First-principles data

Crystal & Symmetry & Case & Theory & Remark & Result \\
\hline
ordered Ba$_{0.5}$Ca$_{0.5}$Pd$_2$ & F-43m, #216 & - & DFT-r2SCAN & - & volume 20.2 Å³/atom \\
La$_3$PdGa$_5$O$_{14}$ & P321, #150 & - & DFT-r2SCAN & - & energy of formation -2.46 eV/atom \\
Y$_3$MgZn & Cmcm, #63 & - & DFT-r2SCAN & - & shear modulus 27.7 GPa; Young's modulus 69.8 GPa; Poisson ratio 0.26; density 4.42 g/cm³; hydrostatic bulk modulus 48.6 GPa; universal anisotropy index 1.4 \\
CsCl-type RhIn & - & - & HSE03 & - & density of states within about 0.2 eV of the Fermi level 0.510 states/eV per atom; mean Fermi velocity 4.609 10⁵ m/s \\
RaCu2O4 & Fmmm & temperature: 300 & r2SCAN+U & - & lattice thermal conductivity in its best direction at 300 K by the Boltzmann equation in r2SCAN+U 30.60 W/(m K); mean lattice thermal conductivity with one isotope of each element at 300 K by the Boltzmann equation in r2SCAN+U 13.45 W/(m K); share of the heat-carrying phonons' scattering that is by four-phonon collisions at 300 K by the Boltzmann equation in r2SCAN+U 10.6 %; free path beyond which half of the heat is carried at 300 K by the Boltzmann equation in r2SCAN+U 17.5 nm; lattice thermal conductivity along a at 300 K by the Boltzmann equation in r2SCAN+U 30.60 W/(m K); lattice thermal conductivity along b at 300 K by the Boltzmann equation in r2SCAN+U 3.74 W/(m K) \\
Na$_2$Cr$_2$AsS$_6$ & C2/m, #12 & - & DFT-r2SCAN & - & nearest neighbours (Cr–S) 2.40 Å; nearest neighbours (As–S) 2.46 Å; nearest neighbours (Na–S) 2.86 Å \\
LaZnBiO & P4/nmm, #129 & - & DFT-r2SCAN & - & energy above hull 7 meV/atom; cohesive energy 4.45 eV/atom; density 7.98 g/cm³; formation energy with spin-orbit coupling -1.806 eV/atom \\
Hf$_2$Ti$_3$Si$_4$ & P2$_1$/c, #14 & - & DFT-r2SCAN & - & states at the Fermi level per eV per atom of its element (Hf 5d) 0.63; states at the Fermi level per eV per atom of its element (Ti 3d) 0.93; states at the Fermi level per eV per atom of its element (Si 3p) 0.091 \\
AgZnGaS$_3$ & Cm, #8 & - & DFT-r2SCAN & - & electronic permittivity by r2SCAN 6.05 \\
LiTi$_5$O$_4$(0001) surface & P6$_3$/mmc, #194 & - & r2SCAN+rVV10 & - & surface energy 1.29 J/m2 \\
CuGaS$_2$(110) covered by YF$_3$(010) & - & - & r2SCAN+rVV10 with HSE06 band edges & - & valence offset (film less substrate) -5.29 eV; conduction offset (film less substrate) 2.84 eV \\
KMgInBr6 & P-31c & - & r2SCAN+rVV10 & - & distance to the next valence band 0.00 eV \\
HgAsP & C2, #5 & uniaxial [010] strain of -2.4% & DFT-PBEsol & doubtful & energy relative to the unstrained cell 4.327 meV/atom \\
Li2Sn2Se3 & C2/m & (110) surface & r2SCAN+rVV10 & - & surface energy 0.35 J/m2 \\
Ni$_3$NbO$_6$ & P-3m1, #164 & - & r2SCAN+U & - & energy of formation -1.50 eV/atom \\
Sr$_2$AgAl$_7$ & P-4m2, #115 & - & DFT-r2SCAN & - & mean Bader charge (Sr) 1.33 e; mean Bader charge (Ag) -1.28 e; mean Bader charge (Al) -0.20 e \\
TlIO4 & I41/a & - & DFT-r2SCAN & - & vibrational free energy (50 K) 54 meV/atom; vibrational free energy (100 K) 49 meV/atom; vibrational free energy (200 K) 28 meV/atom; vibrational free energy (298 K) -1 meV/atom; vibrational free energy (600 K) -129 meV/atom; vibrational free energy (1000 K) -353 meV/atom \\
YPtIn$_6$ & P4/mmm, #123 & - & DFT-r2SCAN & - & mean Bader charge (Y) 1.59 e; mean Bader charge (Pt) -1.30 e; mean Bader charge (In) -0.05 e \\
HfAuIn & F-43m, #216 & - & DFT-r2SCAN & - & gap slope with pressure 5.0 meV/GPa; calculated gap slope with log volume -0.63 eV; calculated least direct gap slope with log volume -0.57 eV; hydrostatic bulk modulus 125 GPa \\
YRh$_2$Bi & P4/mmm, #123 & - & DFT-r2SCAN & - & states at Fermi level with spin-orbit coupling 0.69 per eV per atom \\
C$_4$N$_5$S$_3$ & P-1, #2 & - & DFT-HSE06 & - & calculated band gap 1.18 eV \\
MgAu$_2$Zn$_4$ & P4$_2$/mnm, #136 & - & DFT-r2SCAN & - & states at the Fermi level 0.22 per eV per atom \\
TmBi$_2$O$_4$Br & P4/mmm, #123 & - & r2SCAN with spin–orbit coupling & - & undoped carriers of each sign (900 K) 2.1e+15 per cm³ \\
Ba2SnS4 & P21/c & - & r2SCAN+rVV10 and r2SCAN & - & strongest infrared line 186 cm-1; strongest infrared line's intensity 220 km/mol; total infrared intensity 2148 km/mol; highest polar longitudinal frequency 384 cm-1 \\